DFT results

Calculations on orthorhombic red lead (110) grown on trigonal palladium thiophosphate (0001) with r²SCAN+rVV10 with HSE06 band edges yield a valence band lineup (Pb3O4 measured from Pd3P2S8) of 1.27 eV and a conduction band lineup (Pb3O4 measured from Pd3P2S8) of 0.49 eV. Calculations on cubic germanium (110) grown on trigonal silicon nitride (10-10) with r²SCAN+rVV10 with HSE06 band edges yield a valence band lineup (Ge measured from Si3N4) of 2.00 eV and a conduction band lineup (Ge measured from Si3N4) of -3.47 eV.